Q: What does r2SCAN+rVV10 give for monoclinic Cs2Rb3KH6 (space group C2/m, #12)?
A: The mean atoms-in-molecules (AIM) charge on Cs is 0.75 e, the mean atoms-in-molecules (AIM) charge on Rb is 0.77 e, the mean atoms-in-molecules (AIM) charge on K is 0.80 e and the mean atoms-in-molecules (AIM) charge on H is -0.77 e.

Task: estimate the r2SCAN result for monoclinic Y3Pt4Al2 (space group C2/m, #12).
Answer: mean atoms-in-molecules (AIM) charge on Y 1.77 e, mean atoms-in-molecules (AIM) charge on Pt -2.19 e and mean atoms-in-molecules (AIM) charge on Al 1.72 e

Task: estimate the r2SCAN result for trigonal Sc3Co8In (space group P3m1, #156).
Answer: mean atoms-in-molecules (AIM) charge on Sc 1.49 e, mean atoms-in-molecules (AIM) charge on Co -0.57 e and mean atoms-in-molecules (AIM) charge on In 0.07 e

Task: estimate the r2SCAN result for rhombohedral ZrTi2Ni9 (space group R3m, #160).
Answer: mean atoms-in-molecules (AIM) charge on Zr 1.56 e, mean atoms-in-molecules (AIM) charge on Ti 1.48 e and mean atoms-in-molecules (AIM) charge on Ni -0.50 e

Task: estimate the r2SCAN+rVV10 result for CaLa3S4 (space group Pm-3m).
Answer: mean atoms-in-molecules (AIM) charge on Ca 1.46 e, mean atoms-in-molecules (AIM) charge on La 1.60 e and mean atoms-in-molecules (AIM) charge on S -1.57 e

Q: What does r2SCAN give for Tl3TiOF5 (space group P1)?
A: The mean atoms-in-molecules (AIM) charge on Tl is 0.86 e, the mean atoms-in-molecules (AIM) charge on Ti is 2.41 e, the mean atoms-in-molecules (AIM) charge on O is -1.09 e and the mean atoms-in-molecules (AIM) charge on F is -0.78 e.

Task: estimate the r2SCAN result for cubic Y4RuAg (space group F-43m, #216).
Answer: mean atoms-in-molecules (AIM) charge on Y 1.12 e, mean atoms-in-molecules (AIM) charge on Ru -2.81 e and mean atoms-in-molecules (AIM) charge on Ag -1.54 e

Task: estimate the r2SCAN+rVV10 result for trigonal Fr3HI2 (space group P-3m1, #164).
Answer: mean atoms-in-molecules (AIM) charge on Fr 0.80 e, mean atoms-in-molecules (AIM) charge on H -0.77 e and mean atoms-in-molecules (AIM) charge on I -0.81 e

Task: estimate the r2SCAN result for trigonal LiZrSe2 (space group P-3m1, #164).
Answer: mean atoms-in-molecules (AIM) charge on Li 0.89 e, mean atoms-in-molecules (AIM) charge on Zr 1.80 e and mean atoms-in-molecules (AIM) charge on Se -1.35 e

Task: estimate the r2SCAN+rVV10 result for rhombohedral CdInPSe (space group R3m, #160).
Answer: mean atoms-in-molecules (AIM) charge on Cd 0.74 e, mean atoms-in-molecules (AIM) charge on In 1.02 e, mean atoms-in-molecules (AIM) charge on P -0.92 e and mean atoms-in-molecules (AIM) charge on Se -0.84 e

Task: estimate the r2SCAN+rVV10 result for rhombohedral Tl4La3PuS8 (space group R-3m, #166).
Answer: mean atoms-in-molecules (AIM) charge on Tl 0.59 e, mean atoms-in-molecules (AIM) charge on La 1.90 e, mean atoms-in-molecules (AIM) charge on Pu 1.83 e and mean atoms-in-molecules (AIM) charge on S -1.24 e

Task: estimate the r2SCAN+rVV10 result for rhombohedral ordered HgTe0.8Se0.2 (space group R3m, #160).
Answer: mean atoms-in-molecules (AIM) charge on Hg 0.22 e, mean atoms-in-molecules (AIM) charge on Te -0.16 e and mean atoms-in-molecules (AIM) charge on Se -0.44 e

Task: estimate the r2SCAN result for orthorhombic La2PdPtAl2 (space group Pmc21, #26).
Answer: mean atoms-in-molecules (AIM) charge on La 1.38 e, mean atoms-in-molecules (AIM) charge on Pd -1.99 e, mean atoms-in-molecules (AIM) charge on Pt -2.74 e and mean atoms-in-molecules (AIM) charge on Al 0.98 e

Task: estimate the r2SCAN+U+rVV10 result for Fe3Br8 (space group C2/m).
Answer: mean atoms-in-molecules (AIM) charge on Fe 1.35 e and mean atoms-in-molecules (AIM) charge on Br -0.51 e

Q: What does r2SCAN give for monoclinic Rh3Cu (space group C2/m, #12)?
A: The mean atoms-in-molecules (AIM) charge on Rh is -0.08 e and the mean atoms-in-molecules (AIM) charge on Cu is 0.23 e.

Task: estimate the r2SCAN result for orthorhombic Mg5In (space group Cmmm, #65).
Answer: mean atoms-in-molecules (AIM) charge on Mg 0.68 e and mean atoms-in-molecules (AIM) charge on In -3.39 e

Q: What does r2SCAN give for tetragonal GaZrS (space group P4/nmm, #129)?
A: The mean atoms-in-molecules (AIM) charge on Ga is -0.51 e, the mean atoms-in-molecules (AIM) charge on Zr is 1.77 e and the mean atoms-in-molecules (AIM) charge on S is -1.25 e.

Task: estimate the r2SCAN result for hexagonal YScZn2Sn2 (space group P63/mmc, #194).
Answer: mean atoms-in-molecules (AIM) charge on Y 1.58 e, mean atoms-in-molecules (AIM) charge on Sc 1.49 e, mean atoms-in-molecules (AIM) charge on Zn -0.42 e and mean atoms-in-molecules (AIM) charge on Sn -1.11 e

Q: What does r2SCAN+rVV10 give for monoclinic Ta2NbTe6 (space group C2/m, #12)?
A: The mean atoms-in-molecules (AIM) charge on Ta is 1.28 e, the mean atoms-in-molecules (AIM) charge on Nb is 1.05 e and the mean atoms-in-molecules (AIM) charge on Te is -0.60 e.

Q: What does r2SCAN+U give for cubic Ba4Bi3FeO12 (space group Im-3m, #229)?
A: The mean atoms-in-molecules (AIM) charge on Ba is 1.60 e, the mean atoms-in-molecules (AIM) charge on Bi is 2.34 e, the mean atoms-in-molecules (AIM) charge on Fe is 1.91 e and the mean atoms-in-molecules (AIM) charge on O is -1.28 e.

Task: estimate the r2SCAN result for orthorhombic Rb2PtClF3 (space group Amm2, #38).
Answer: mean atoms-in-molecules (AIM) charge on Rb 0.90 e, mean atoms-in-molecules (AIM) charge on Pt 0.88 e, mean atoms-in-molecules (AIM) charge on Cl -0.54 e and mean atoms-in-molecules (AIM) charge on F -0.71 e

Task: estimate the r2SCAN result for monoclinic Y4Ta2Si3C3 (space group C2/c, #15).
Answer: mean atoms-in-molecules (AIM) charge on Y 1.68 e, mean atoms-in-molecules (AIM) charge on Ta 1.52 e, mean atoms-in-molecules (AIM) charge on Si -1.17 e and mean atoms-in-molecules (AIM) charge on C -2.08 e

Q: What does r2SCAN+rVV10 give for C16H32O4 (space group P-1)?
A: The mean atoms-in-molecules (AIM) charge on C is 0.24 e, the mean atoms-in-molecules (AIM) charge on H is 0.02 e and the mean atoms-in-molecules (AIM) charge on O is -1.13 e.

Q: What does r2SCAN give for orthorhombic Ce3Rh2Si2 (space group Pbcm, #57)?
A: The mean atoms-in-molecules (AIM) charge on Ce is 1.28 e, the mean atoms-in-molecules (AIM) charge on Rh is -1.14 e and the mean atoms-in-molecules (AIM) charge on Si is -0.78 e.